First-principles data

crystal	symmetry	theory	result
monolayer MoSe2 stacked on monolayer PbI2	-	r²SCAN+rVV10 with HSE06 band edges	barrier height for electrons going from PbI2 to MoSe2 0.434 eV
CaLaPt8Ga2	#191	r²SCAN	4s orbital population per Ga atom (occupied states) 1.2; occupied Ga 4s band center relative to the Fermi level -7.51 eV; 4p orbital population per Ga atom (occupied states) 2.3; occupied Ga 4p band center relative to the Fermi level -4.28 eV
Sr2Ag7Ga	P-4m2	r²SCAN	formation energy -0.16 eV/atom
Mg2HfGa	#123	HSE	formation energy -0.18 eV/atom